Simulation summary

We ran r2SCAN on the 193Ir Mössbauer spectrum of Ir3Zn2Ga2 [R-3m] and found that its mean IS (vs. metallic Ir) is -0.67 mm/s.

We ran r2SCAN on the 193Ir Mössbauer resonance in FeRh5Ir6 [Immm, No. 71] and found that its mean IS (vs. metallic Ir) is 0.48 mm/s.

When the 193Ir Mössbauer spectrum of Nb3Ir5 [Cmmm] is calculated with r2SCAN, the mean IS (vs. metallic Ir) is 0.72 mm/s.

We ran r2SCAN on the 193Ir Mössbauer resonance in Ca2Ir3Ge4 [Cmce, No. 64] and found that its mean IS (vs. metallic Ir) is -0.04 mm/s.

When the 193Ir Mössbauer spectrum of Sr2Ir4SnGe3 [P-4m2] is calculated with r2SCAN, the mean IS (vs. metallic Ir) is 0.05 mm/s.

When the 193Ir Mössbauer resonance in BaNiIr2 [R3m, No. 160] is calculated with r2SCAN, the mean IS (vs. metallic Ir) is 1.98 mm/s.

When the 193Ir Mössbauer resonance in V2FeIr9 [P4/mmm, No. 123] is calculated with r2SCAN, the mean IS (vs. metallic Ir) is 0.61 mm/s.

When the 193Ir Mössbauer resonance in Hf6MoIr5 [Cmmm, No. 65] is calculated with r2SCAN, the mean IS (vs. metallic Ir) is 1.31 mm/s.

When the 193Ir Mössbauer resonance in Y2NiIr3Ga4 [P-4m2, No. 115] is calculated with r2SCAN, the mean IS (vs. metallic Ir) is 0.89 mm/s.

We ran r2SCAN on the 193Ir Mössbauer resonance in Sr2Ir3PdAs4 [P-4m2, No. 115] and found that its mean IS (vs. metallic Ir) is -0.14 mm/s.

When the 193Ir Mössbauer resonance in NiIrPt [P4mm, No. 99] is calculated with r2SCAN, the mean IS (vs. metallic Ir) is 0.12 mm/s.